First-principles data

## CoTi4Se8 in C2/m
r²SCAN results
average atomic basin volume of cobalt from Bader analysis: 11.7 Å^3
average atomic basin volume of titanium from Bader analysis: 9.7 Å^3
average atomic basin volume of selenium from Bader analysis: 26.9 Å^3

## Hg(HF)2(AsF6)2 in P-1
r²SCAN+rVV10 results
average atomic basin volume of mercury from Bader analysis: 16.7 Å^3
average atomic basin volume of arsenic from Bader analysis: 5.1 Å^3
average atomic basin volume of hydrogen from Bader analysis: 1.0 Å^3
average atomic basin volume of fluorine from Bader analysis: 13.9 Å^3

## rhombohedral Sn2Pd4MgCa in R-3m
r²SCAN results
average atomic basin volume of calcium from Bader analysis: 12.8 Å^3
average atomic basin volume of magnesium from Bader analysis: 5.4 Å^3
average atomic basin volume of palladium from Bader analysis: 21.8 Å^3
average atomic basin volume of tin from Bader analysis: 20.7 Å^3

## orthorhombic Mn3Ge in Pmmn
r²SCAN results
average atomic basin volume of manganese from Bader analysis: 12.3 Å^3
average atomic basin volume of germanium from Bader analysis: 17.6 Å^3

## B2 ErSb
r²SCAN+rVV10 results
average atomic basin volume of erbium from Bader analysis: 17.8 Å^3
average atomic basin volume of antimony from Bader analysis: 34.5 Å^3

## tetragonal TiCrPtO6 in P42nm
r²SCAN results
average atomic basin volume of platinum from Bader analysis: 12.1 Å^3
average atomic basin volume of chromium from Bader analysis: 6.9 Å^3
average atomic basin volume of titanium from Bader analysis: 6.8 Å^3
average atomic basin volume of oxygen from Bader analysis: 11.1 Å^3

## trigonal BiCaCsCl6 in P312
r²SCAN+rVV10 results
average atomic basin volume of cesium from Bader analysis: 39.8 Å^3
average atomic basin volume of calcium from Bader analysis: 13.1 Å^3
average atomic basin volume of bismuth from Bader analysis: 20.4 Å^3
average atomic basin volume of chlorine from Bader analysis: 36.3 Å^3

## orthorhombic WI2Cl2 in Cmmm
r²SCAN+U+rVV10 results
average atomic basin volume of tungsten from Bader analysis: 15.3 Å^3
average atomic basin volume of iodine from Bader analysis: 38.9 Å^3
average atomic basin volume of chlorine from Bader analysis: 30.1 Å^3